potassium magnesium uranium selenide K3Mg2USe6 (#12); r2SCAN+rVV10; energy above the ground-state hull: 0.0 meV/atom; E_coh: 3.89 eV/atom; D_calc: 4.56 g/cc; DFT+SOC formation energy: -1.513 eV/atom
thallium uranium neptunium telluride Tl3U2NpTe6 (#12); r2SCAN+rVV10; energy above the ground-state hull: 0.0 meV/atom; E_coh: 4.15 eV/atom; D_calc: 8.13 g/cc; DFT+SOC formation energy: -0.813 eV/atom
thallium yttrium copper fluoride TlYCu2F8 (#97); r2SCAN+U; energy above the ground-state hull: 38 meV/atom; D_calc: 5.51 g/cc; DFT+SOC formation energy: -2.723 eV/atom
LiCdGaF6 (P-31c); DFT (r2SCAN); energy above the ground-state hull: 0.0 meV/atom; E_coh: 4.05 eV/atom; D_calc: 4.75 g/cc
Tl2PbInBr6 (R3); r2SCAN+rVV10; energy above the ground-state hull: 100 meV/atom; E_coh: 2.83 eV/atom; D_calc: 5.61 g/cc
C30H20Cu4N2O16 (#2); r2SCAN+rVV10; energy above the ground-state hull: 224 meV/atom; E_coh: 5.27 eV/atom; D_calc: 2.07 g/cc
C16H10N4O8Zn2 (P21/c); r2SCAN+rVV10; energy above the ground-state hull: 170 meV/atom; E_coh: 5.29 eV/atom; D_calc: 2.00 g/cc
lithium silver molybdenum chloride LiAgMoCl6 (#163); r2SCAN+U; energy above the ground-state hull: 21 meV/atom; D_calc: 3.42 g/cc
thallium thorium chloride TlThCl5 (#71); r2SCAN+rVV10; energy above the ground-state hull: 151 meV/atom; E_coh: 4.26 eV/atom; D_calc: 3.64 g/cc; DFT+SOC formation energy: -2.048 eV/atom
K3Ac3ZrS8 (R-3m); r2SCAN+rVV10; energy above the ground-state hull: 53 meV/atom; E_coh: 5.08 eV/atom; D_calc: 4.10 g/cc; DFT+SOC formation energy: -2.091 eV/atom
sodium lutetium molybdenum oxide Na5LuMo4O16 (#88); DFT (r2SCAN); energy above the ground-state hull: 0.0 meV/atom; E_coh: 5.40 eV/atom; D_calc: 4.27 g/cc
Tl2GeIBr3 (#107); r2SCAN+rVV10; energy above the ground-state hull: 45 meV/atom; E_coh: 2.80 eV/atom; D_calc: 5.77 g/cc; DFT+SOC formation energy: -0.646 eV/atom
calcium thulium uranium nitride Ca3Tm2UN6 (#12); DFT (r2SCAN) (remark: 4f levels left out); energy above the ground-state hull: 0.0 meV/atom; D_calc: 7.51 g/cc
Er4Si2O7S3 (#141); DFT (r2SCAN) (remark: 4f levels left out); energy above the ground-state hull: 4 meV/atom; D_calc: 6.88 g/cc; vs experiment: density = 6.813 g/cm³ (tetragonal, from X-ray lattice parameters)
Ca2MnAsO6 (#11); r2SCAN+U; energy above the ground-state hull: 95 meV/atom; D_calc: 4.71 g/cc
bismuth copper fluoride BiCu2F6 (#2); r2SCAN+U; energy above the ground-state hull: 74 meV/atom; D_calc: 6.22 g/cc; DFT+SOC formation energy: -1.966 eV/atom
palladium tin sulfide PdSnS4 (#10); r2SCAN+rVV10; energy above the ground-state hull: 43 meV/atom; E_coh: 3.76 eV/atom; D_calc: 4.75 g/cc; DFT+SOC formation energy: -0.387 eV/atom
K3SbO3 (#198); DFT (r2SCAN); energy above the ground-state hull: 0.0 meV/atom; E_coh: 3.62 eV/atom; D_calc: 3.26 g/cc; DFT+SOC formation energy: -1.667 eV/atom
SrCoCl4 (I41/a); r2SCAN+U+rVV10; energy above the ground-state hull: 24 meV/atom; D_calc: 3.20 g/cc
C6H4N2O10Zn (#15); r2SCAN+rVV10; energy above the ground-state hull: 449 meV/atom; E_coh: 4.81 eV/atom; D_calc: 2.48 g/cc
C22H18Ag4N4O8 (P-1); r2SCAN+rVV10; energy above the ground-state hull: 245 meV/atom; E_coh: 5.01 eV/atom; D_calc: 2.78 g/cc
K3Hg3(SO3)2Br5 (#62); DFT (r2SCAN); energy above the ground-state hull: 59 meV/atom; E_coh: 3.08 eV/atom; D_calc: 4.79 g/cc; DFT+SOC formation energy: -1.313 eV/atom
Cd(OH)Cl (P63mc); r2SCAN+rVV10; energy above the ground-state hull: 0.0 meV/atom; E_coh: 3.29 eV/atom; D_calc: 4.65 g/cc
Pb4ScSb3O13 (R3m); DFT (r2SCAN); energy above the ground-state hull: 0.0 meV/atom; E_coh: 4.66 eV/atom; D_calc: 8.10 g/cc; DFT+SOC formation energy: -1.746 eV/atom